Computed values

## Sr₃Te₂Se (#71)
r²SCAN+rVV10 results
electron effective mass m*: 0.38 m_0

## Mo₈W₃Ta (#65)
DFT (r2SCAN) results
colour parameter L*: 81
a* (CIELAB colour): 2
CIELAB yellow-blue coordinate b*: -1
C*_ab: 2

## SrAsF₁₀B (#62)
DFT (r2SCAN) results
electric field gradient V_zz at Sr: 3.28 ×10²¹ V/m²
electric field gradient asymmetry η at the strontium nucleus: 0.88
Sr NQCC (absolute value): 24.2 MHz
maximum strontium nuclear quadrupole resonance (NQR) frequency: 3.76 MHz
electric field gradient V_zz at B: -0.051 ×10²¹ V/m²
electric field gradient asymmetry η at the boron nucleus: 0.39

## Ra₂NO₆H₃ (#189)
DFT (r2SCAN) results
hull distance: 0.0 meV atom⁻¹
cohesive energy per atom: 4.25 eV/atom
ρ: 5.43 g/cm^3
formation enthalpy with spin-orbit coupling: -1.604 eV/atom

## VCsS₂ (#15), using the CsVSe₂ cell parameters
DFT (LDA) results
magnetic moment per atom: 0.2 μB/atom

## VSbO₂F₆ (#2)
r²SCAN+rVV10 results
electric field gradient V_zz at V: -7.06 ×10²¹ V/m²
electric field gradient asymmetry η at the vanadium nucleus: 0.40
V NQCC (absolute value): 8.88 MHz
maximum vanadium nuclear quadrupole resonance (NQR) frequency: 1.87 MHz
electric field gradient V_zz at Sb: 8.16 ×10²¹ V/m²
electric field gradient asymmetry η at the antimony nucleus: 0.41

## allochalcoselite (PbCu₆O₈Se₂Cl₅)
r²SCAN+U+rVV10 results
mean atoms-in-molecules (AIM) basin volume for Pb: 24.1 Å3
mean atoms-in-molecules (AIM) basin volume for Cu: 11.9 Å3
mean atoms-in-molecules (AIM) basin volume for Se: 15.6 Å3
mean atoms-in-molecules (AIM) basin volume for Cl: 28.5 Å3
mean atoms-in-molecules (AIM) basin volume for O: 12.8 Å3

## WMg₂CaN₄ (#31)
DFT (r2SCAN) results
Fröhlich coupling constant α for electrons: 1.72
binding energy of the electron polaron: 131 meV
electron effective mass including polaronic renormalisation: 1.7 m_0
Fröhlich polaron coupling constant for holes: 2.94
binding energy E_pol of a hole polaron: 226 meV
average LO phonon energy: 74 meV

## BiTeI/Cu₂WS₄ vdW heterojunction
HSE06 with r²SCAN's spin-orbit shift results
calculated E_g(Cu₂WS₄): 2.48 eV

## Al₃CuY₂ (#166)
DFT (r2SCAN) results
E_form: -0.5 eV/atom

## Sr₂BaAsN (#123)
r²SCAN+rVV10 results
electric field gradient V_zz at Ba: -32.2 ×10²¹ V/m²
electric field gradient asymmetry η at the barium nucleus: 0.00
Ba NQCC (absolute value): 184 MHz
maximum barium nuclear quadrupole resonance (NQR) frequency: 91.8 MHz
electric field gradient V_zz at Sr: -23.5 ×10²¹ V/m²
electric field gradient asymmetry η at the strontium nucleus: 0.00

## ZnCoBaP (#129)
r²SCAN+rVV10 results
bare intraband plasma frequency ħω_p: 4.63 eV
lowest unscreened intraband plasma energy over electric-field directions: 2.01 eV
position of the lowest plasmon resonance: 10.62 eV
LSPR quality factor −ε′/ε″ (λ = 633 nm): 0.66
solar absorptance of an opaque sample: 40 %
daylight transmittance of a 10 nm film: 44 %

## AuRb₂Br₂Cl₂ (#2)
r²SCAN+rVV10 results
magnetic moment per atom: 0.0 μB/atom

## Ti5Ge2Si3 (P2/m), at 4.5 GPa
DFT (r2SCAN) results
cell length a: 6.689 angstrom
b-axis lattice constant: 2.753 angstrom
unit cell dimension c: 8.093 angstrom
ρ: 5.397 g/cm^3
average nearest-neighbor distance: 2.684 angstrom

## MoS2 (P63mc), on the lattice of VS2
r²SCAN+D3(BJ) results
calculated E_gap: 0.0 eV

## BiCu₃O₈Se₂Cl francisite
r²SCAN+U+rVV10 results
electric field gradient V_zz at Bi: -36.9 ×10²¹ V/m²
electric field gradient asymmetry η at the bismuth nucleus: 0.83
Bi NQCC (absolute value): 377 MHz
maximum bismuth nuclear quadrupole resonance (NQR) frequency: 59.1 MHz
electric field gradient V_zz at Se: -37.1 ×10²¹ V/m²
electric field gradient asymmetry η at the selenium nucleus: 0.09

## BaCrAsO6 (P312)
hybrid DFT (HSE06) results
calculated direct gap E_g^dir: 2.67 eV

## CuMgP (#62), self-localized electron
DFT (r2SCAN) results
remark: no self-trapped carrier was found
trapping energy E_trap: 0.00 eV

## ZrTmSb (#139)
DFT (r2SCAN) results
average Bader charge of Tm: 1.41 e
average Bader charge of Zr: 0.56 e
average Bader charge of Sb: -1.98 e

## MnKP₄O₁₂ (#12)
r²SCAN+U results
density of states effective mass for electrons: 17 m_0
effective density of states at the conduction band edge at 300 K: 1.7e+21 per cm³
energy separation to the next conduction band of the same spin: 0.00 eV
hole density-of-states effective mass: 19 m_0
VB effective density of states at 300 K: 2e+21 per cm³
energy separation to the next valence band of the same spin: 0.00 eV

## Al₂Ga₂Mn₃, (100)-oriented film, ≈8-Å-thick layer with the outermost Al substituted by Sn, indices in the ordered crystal's lattice basis
DFT-PBEsol results
density of states within about 0.2 eV of the Fermi energy: 0.627 states/eV per atom
spin polarization P close to the Fermi level: -5.93 %
largest atomic spin magnetic moment: 2.983 Bohr magnetons

## Sr2Pt3 (Cmce)
DFT (r2SCAN) results
imaginary part of the interband dielectric function at 0.5 eV: 19
imaginary part of the interband dielectric function at 0.75 eV: 20
imaginary part of the interband dielectric function at 1 eV: 22
imaginary part of the interband dielectric function at 1.25 eV: 21
imaginary part of the interband dielectric function at 1.5 eV: 21
imaginary part of the interband dielectric function at 2 eV: 12

## Pd₃Ba₂As₂ (#14)
r²SCAN+rVV10 results
electric field gradient V_zz at Ba: -5.10 ×10²¹ V/m²
electric field gradient asymmetry η at the barium nucleus: 0.63
Ba NQCC (absolute value): 29.1 MHz
maximum barium nuclear quadrupole resonance (NQR) frequency: 15.5 MHz
electric field gradient V_zz at As: -10.2 ×10²¹ V/m²
electric field gradient asymmetry η at the arsenic nucleus: 0.81

## Sn₃Ni₂Ca₃ (#12)
DFT (r2SCAN) results
colour parameter L*: 75
a* (CIELAB colour): 2
CIELAB yellow-blue coordinate b*: 8
C*_ab: 8